Simulation summary

According to r2SCAN, hexagonal In1 N1 Ti1 Zr1 (P6_3mc, no. 186) has a unit cell volume of 127.0 Å³ and a number of atoms in the cell of 8.

According to r2SCAN, orthorhombic Ni3 Pt3 Zn2 (Pmmm, no. 47) has a volume of the unit cell (8 atoms) of 104.5 Å³ and a volume per atom of 13.07 Å³.

According to r2SCAN+rVV10, tetragonal Ca4 Sn1 Te5 (I4/mmm, no. 139) has a volume of the unit cell (Z = 2) of 640.8 Å³.

At the PBE+U level, orthorhombic Al1 Gd2 Mn2 (Cmce, no. 64) shows a unit cell volume of 427.8 Å³ and a number of formula units Z of 4.

According to r2SCAN, tetragonal Ga1 Nb1 Pt6 (P4/mmm, no. 123) has a volume of the conventional unit cell (8 atoms) of 122.6 Å³ and a volume per atom of 15.33 Å³.

According to r2SCAN, monoclinic Mo5 V5 W2 (C2/m, no. 12) has a unit-cell volume (Z = 2) of 350.9 Å³.

At the r2SCAN+rVV10 level, rhombohedral Ge3 Mg1 Te4 (R3m, no. 160) shows a unit cell volume (hexagonal axes, Z = 3) of 641.0 Å³.

At the PET-OMAD-S (machine-learned potential) level, cubic Ir2 Mg1 O4 (Fd-3m, no. 227) shows a unit cell volume (56 atoms) of 643.9 Å³ and a volume per atom of 11.50 Å³.

According to SevenNet-0+D3(BJ) (machine-learned potential), HfSe2 (P21/c) has a volume of the conventional unit cell (Z = 4) of 265.9 Å³ and a volume per atom of 22.16 Å³.

At the HISS level, LiSr2LaSe4 (P2/m) shows a volume of the unit cell of 228.6 Å³ and a number of formula units Z of 1.

According to mBEEF, YTlGeCl6 (P312) has a volume of the conventional unit cell of 293.1 Å³ and a number of formula units Z of 1.

At the CHGNet 0.3.0 (machine-learned potential) level, beta′-AgZn (Pm-3m) shows a conventional cell volume (2 atoms) of 32.29 Å³.

At the PBEsol level, L12 AgCu3 (Pm-3m) shows a unit cell volume (4 atoms) of 51.25 Å³.

At the r2SCAN+rVV10 level, monoclinic Pd1 Se6 V2 (C2/m, no. 12) shows a cell volume V (18 atoms) of 365.0 Å³.

According to PET-OMat-S (machine-learned potential), LiYAl4 (P-3m1) has a unit cell volume (12 atoms) of 233.4 Å³.

According to SevenNet-l3i5 (machine-learned potential), rhombohedral In2 N4 Sc1 Y1 (R3m, no. 160) has a cell volume (hexagonal axes, 48 atoms) of 631.2 Å³.